First-principles data

| compound | symmetry | theory | result |
|---|---|---|---|
| Sn₅Bi | P6/mmm | DFT (r2SCAN) | ħω_p (intraband, unscreened) 9.03 eV; minimum Drude plasma frequency over polarization directions 8.41 eV; position of the lowest plasmon resonance 13.62 eV; −Re(ε)/Im(ε) at a wavelength of 633 nm 1.4; solar absorptance of an opaque sample 13 %; light transmittance τv of a 10 nm layer 12 % |
| Y2NbPt9 | P4/mmm | DFT (r2SCAN) | ħω_p (intraband, unscreened) 3.15 eV; minimum Drude plasma frequency over polarization directions 3.04 eV; position of the lowest plasmon resonance 12.89 eV; solar absorptance of an opaque sample 43 %; light transmittance τv of a 10 nm layer 11 %; spectral extent of optical hyperbolicity 0.00 eV |
| Sc₄Hf₃NbN₈ | R3̄m | DFT (r2SCAN) | ħω_p (intraband, unscreened) 5.33 eV; minimum Drude plasma frequency over polarization directions 5.04 eV; position of the lowest plasmon resonance 2.59 eV; spectral width of the transmission window above the plasmon 0.00 eV; −Re(ε)/Im(ε) at a wavelength of 633 nm 3.0; solar absorptance of an opaque sample 31 % |
| La₂AsS | R3̄m | r²SCAN+rVV10 | ħω_p (intraband, unscreened) 4.21 eV; minimum Drude plasma frequency over polarization directions 4.06 eV; position of the lowest plasmon resonance 1.51 eV; spectral width of the transmission window above the plasmon 0.44 eV; solar absorptance of an opaque sample 57 %; light transmittance τv of a 10 nm layer 66 % |
| Ca₂Pt₄AlSn₃ | P4̄m2 | DFT (r2SCAN) | ħω_p (intraband, unscreened) 4.65 eV; minimum Drude plasma frequency over polarization directions 2.69 eV; position of the lowest plasmon resonance 12.83 eV; −Re(ε)/Im(ε) at a wavelength of 633 nm 1.0; solar absorptance of an opaque sample 34 %; light transmittance τv of a 10 nm layer 44 % |
| Ag₄SbSe | P4/mmm | DFT (r2SCAN) | ħω_p (intraband, unscreened) 3.64 eV; minimum Drude plasma frequency over polarization directions 1.87 eV; position of the lowest plasmon resonance 11.97 eV; solar absorptance of an opaque sample 55 %; light transmittance τv of a 10 nm layer 40 %; spectral extent of optical hyperbolicity 0.43 eV |
| LaIrIn | C2/m | DFT (r2SCAN) | ħω_p (intraband, unscreened) 2.85 eV; minimum Drude plasma frequency over polarization directions 2.32 eV; position of the lowest plasmon resonance 11.86 eV; solar absorptance of an opaque sample 47 %; light transmittance τv of a 10 nm layer 25 %; spectral extent of optical hyperbolicity 0.00 eV |
| La₃Rh₄Ga₂ | C2/m | DFT (r2SCAN) | ħω_p (intraband, unscreened) 3.39 eV; minimum Drude plasma frequency over polarization directions 2.59 eV; position of the lowest plasmon resonance 11.66 eV; solar absorptance of an opaque sample 43 %; light transmittance τv of a 10 nm layer 24 %; spectral extent of optical hyperbolicity 0.00 eV |
| La₃Pd₈Ag | R3m | DFT (r2SCAN) | ħω_p (intraband, unscreened) 2.06 eV; minimum Drude plasma frequency over polarization directions 1.79 eV; position of the lowest plasmon resonance 9.67 eV; solar absorptance of an opaque sample 45 %; light transmittance τv of a 10 nm layer 23 %; spectral extent of optical hyperbolicity 0.00 eV |
| Ni₅Pt₃ | P4/mmm | DFT (r2SCAN) | ħω_p (intraband, unscreened) 6.67 eV; minimum Drude plasma frequency over polarization directions 5.88 eV; −Re(ε)/Im(ε) at a wavelength of 633 nm 0.80; solar absorptance of an opaque sample 26 %; light transmittance τv of a 10 nm layer 21 %; spectral extent of optical hyperbolicity 0.00 eV |
| Fe₃Co | Imma | DFT (r2SCAN) | ħω_p (intraband, unscreened) 6.26 eV; minimum Drude plasma frequency over polarization directions 6.09 eV; position of the lowest plasmon resonance 7.05 eV; −Re(ε)/Im(ε) at a wavelength of 633 nm 0.12; solar absorptance of an opaque sample 38 %; light transmittance τv of a 10 nm layer 24 % |
| Pt6In2H | Fm-3m | DFT (r2SCAN) | ħω_p (intraband, unscreened) 3.74 eV; position of the lowest plasmon resonance 19.78 eV; −Re(ε)/Im(ε) at a wavelength of 633 nm 0.11; solar absorptance of an opaque sample 39 %; light transmittance τv of a 10 nm layer 13 %; mean ε2 over 800–2500 nm (interband only, no Drude term) 23 |